[r2SCAN+rVV10] amorphous Si0.5P0.3K0.2O1.85 (remark: a learned potential made the glass): mass per unit volume = 2.37 g cm⁻³
[r2SCAN] Y2HfN3 (space group R-3m): theoretical density = 8.21 g cm⁻³, energy above the convex hull of competing phases = 34 meV atom⁻¹, E_coh = 6.77 eV/atom, N(EF) = 0.16 per eV per atom
[r2SCAN] ordered Ga0.5In0.5Sb0.5As0.5 (space group Pmm2): theoretical density = 5.512 g cm⁻³, ⟨dNN⟩ = 2.591 Å, lattice parameter a = 4.300 Å, unit cell dimension b = 4.339 Å, unit-cell edge length c = 6.155 Å, average distance from the In site to its 4 nearest neighbors = 2.721 Å
[r2SCAN+D4] Bi6Po2Te4Se3 (space group P-3m1): theoretical density = 7.96 g cm⁻³, energy above the convex hull of competing phases = 0 meV atom⁻¹
[PBEsol] YAuP (space group P-6m2): theoretical density = 9.047 g cm⁻³, ⟨dNN⟩ = 2.629 Å, lattice parameter a = 4.157 Å, unit-cell edge length c = 3.886 Å, average distance from the Au site to its 3 nearest neighbors = 2.400 Å
[r2SCAN] Rb2MgHfO2F4 (space group P4/mmm): theoretical density = 5.68 g cm⁻³, E_coh = 5.30 eV/atom
[r2SCAN] Zr2Ta2C3 (space group C2/m): theoretical density = 10.09 g cm⁻³, energy above the convex hull of competing phases = 8 meV atom⁻¹, E_coh = 8.00 eV/atom, N(EF) = 0.29 per eV per atom
[r2SCAN] Li2MgSnSe4 (space group I-4): theoretical density = 3.80 g cm⁻³, energy above the convex hull of competing phases = -13 meV atom⁻¹, E_coh = 3.38 eV/atom [experiment: Li2MgSnSe4 (orthorhombic): density 3.867 g/cm³ (calculated from X-ray cell)]
[r2SCAN] rock-salt CrN (space group Fm-3m): theoretical density = 6.17 g cm⁻³, energy above the convex hull of competing phases = -315 meV atom⁻¹, E_coh = 5.00 eV/atom [experiment: density 6.1 g/cm³ (B1, X-ray density), cohesive energy 5.15 eV per atom (rock-salt)]
[r2SCAN+rVV10] amorphous Ti0.45Hf0.34Nb0.21O2.1 (remark: a learned potential made the glass): density (d) = 6.062 g cm⁻³, Young's modulus E = 121.541 GPa, average cation coordination = 5.995, bond length (mean) = 2.015 Å, per-atom formation energy = -3.341 eV/atom
[r2SCAN+rVV10] Ba4CaTeO8 (space group Cmmm): theoretical density = 5.98 g cm⁻³, energy above the convex hull of competing phases = 19 meV atom⁻¹, E_coh = 5.33 eV/atom
[r2SCAN] Cu2Pt (space group Fd-3m): theoretical density = 14.15 g cm⁻³, ⟨dNN⟩ = 2.510 Å, lattice parameter a = 6.712 Å, average distance from the Pt site to its 16 nearest neighbors = 2.814 Å
[r2SCAN+rVV10] ordered Mg0.75Zn0.25Te (space group I-42m): theoretical density = 4.20 g cm⁻³, energy above the convex hull of competing phases = 13 meV atom⁻¹, E_coh = 3.04 eV/atom
[r2SCAN+rVV10] amorphous Al0.52B0.2Si0.16Zr0.12O1.64 (remark: a learned potential made the glass): density (d) = 3.164 g cm⁻³, Young's modulus E = 114.802 GPa, average cation coordination = 4.366, bond length (mean) = 1.776 Å, per-atom formation energy = -3.071 eV/atom
[r2SCAN] LaAu2Si (space group Cmcm): theoretical density = 11.1 g cm⁻³
[r2SCAN+rVV10] amorphous Ta0.93Pb0.07O2.4 (remark: a learned potential made the glass): density (d) = 7.397 g cm⁻³, Young's modulus E = 84.660 GPa, average cation coordination = 5.572, bond length (mean) = 1.998 Å, per-atom formation energy = -2.960 eV/atom
[r2SCAN] Re5Al3 (space group P4/nmm): theoretical density = 14.83 g cm⁻³, energy above the convex hull of competing phases = 7 meV atom⁻¹, E_coh = 6.37 eV/atom, N(EF) = 0.39 per eV per atom
[r2SCAN] Y4MnRe5Ni2Si8 (space group I-42m): theoretical density = 8.499 g cm⁻³, ⟨dNN⟩ = 2.537 Å, lattice parameter a = 5.663 Å, unit-cell edge length c = 20.52 Å, average distance from Mn to its 4 nearest neighbors = 2.442 Å, average distance from Re to its 4 nearest neighbors = 2.415 Å
[r2SCAN] Fe2Ga2Ge3 (space group Pnma): theoretical density = 7.14 g cm⁻³, energy above the convex hull of competing phases = 91 meV atom⁻¹, E_coh = 3.78 eV/atom, N(EF) = 0.28 per eV per atom
[r2SCAN+rVV10] GaTe (space group P-3m1): theoretical density = 5.38 g cm⁻³, energy above the convex hull of competing phases = 9 meV atom⁻¹, E_coh = 3.18 eV/atom [experiment: GaTe (monoclinic, C2/m): density 5.44 g/cm³]
[r2SCAN+U] In3CrO6 (space group R-3): theoretical density = 6.68 g cm⁻³, energy above the convex hull of competing phases = 13 meV atom⁻¹
[PBEsol] Mn2FeS3 (space group P4/nmm): theoretical density = 4.71 g cm⁻³, energy above the convex hull of competing phases = 82 meV atom⁻¹, N(EF) = 0.36 per eV per atom
[r2SCAN] BiF3 (space group P63/mmc): theoretical density = 8.57 g cm⁻³ [experiment: BiF3 (phase not stated): density 8.3 g/cm³]
[r2SCAN] VGaFe2 (space group P4/mmm): theoretical density = 8.451 g cm⁻³, ⟨dNN⟩ = 2.457 Å, lattice parameter a = 3.969 Å, unit-cell edge length c = 2.898 Å, average distance from the Fe site to its 8 nearest neighbors = 2.457 Å